Calculated properties

amorphous Zr79Si21 oxide by r²SCAN+rVV10 (remark: a learned potential made the glass) -> glass-limit thermal conductivity at 300 K from Cahill's formula 1.1 W/m-K, high-temperature amorphous limit of thermal conductivity (Cahill–Pohl) 1.2 W/m-K, longitudinal sound velocity 5.78 km/s, v_T 3.07 km/s
melt-quenched amorphous Y2O3-SiO2-Al2O3 (molar ratio 29.3:49.6:21.1) by r²SCAN+rVV10 (remark: a learned potential made the glass) -> glass-limit thermal conductivity at 300 K from Cahill's formula 1.1 W/m-K, high-temperature amorphous limit of thermal conductivity (Cahill–Pohl) 1.3 W/m-K, longitudinal sound velocity 6.12 km/s, v_T 3.26 km/s
melt-quenched amorphous SiO2-Li2O-B2O3 (molar ratio 67.5:21.9:10.6) by r²SCAN+rVV10 (remark: a learned potential made the glass) -> glass-limit thermal conductivity at 300 K from Cahill's formula 1.1 W/m-K, high-temperature amorphous limit of thermal conductivity (Cahill–Pohl) 1.2 W/m-K, longitudinal sound velocity 5.29 km/s, v_T 3.25 km/s
amorphous Hf54Si39Al7 oxynitride with 50% N by r²SCAN+rVV10 (remark: a learned potential made the glass) -> glass-limit thermal conductivity at 300 K from Cahill's formula 1.0 W/m-K, high-temperature amorphous limit of thermal conductivity (Cahill–Pohl) 1.2 W/m-K, longitudinal sound velocity 5.32 km/s, v_T 2.87 km/s
melt-quenched amorphous HfO2-Y2O3-La2O3-Al2O3 (molar ratio 64.9:16.9:12.2:6.1) by r²SCAN+rVV10 (remark: a learned potential made the glass) -> glass-limit thermal conductivity at 300 K from Cahill's formula 0.87 W/m-K, high-temperature amorphous limit of thermal conductivity (Cahill–Pohl) 0.96 W/m-K, longitudinal sound velocity 4.76 km/s, v_T 2.51 km/s
melt-quenched amorphous Sb40Te60 by r²SCAN+rVV10 (remark: a learned potential made the glass; its conductivities tend to be high) -> glass-limit thermal conductivity at 300 K from Cahill's formula 0.22 W/m-K, high-temperature amorphous limit of thermal conductivity (Cahill–Pohl) 0.23 W/m-K, longitudinal sound velocity 2.18 km/s, v_T 1.12 km/s
melt-quenched amorphous SiO2-B2O3-Al2O3-GeO2 (molar ratio 39.2:18.2:16.9:25.7) by r²SCAN+rVV10 (remark: a learned potential made the glass) -> glass-limit thermal conductivity at 300 K from Cahill's formula 0.99 W/m-K, high-temperature amorphous limit of thermal conductivity (Cahill–Pohl) 1.1 W/m-K, longitudinal sound velocity 5.30 km/s, v_T 3.01 km/s
melt-quenched amorphous As40Ge20Se40 by r²SCAN+rVV10 (remark: a learned potential made the glass; its conductivities tend to be high) -> glass-limit thermal conductivity at 300 K from Cahill's formula 0.32 W/m-K, high-temperature amorphous limit of thermal conductivity (Cahill–Pohl) 0.33 W/m-K, longitudinal sound velocity 2.61 km/s, v_T 1.43 km/s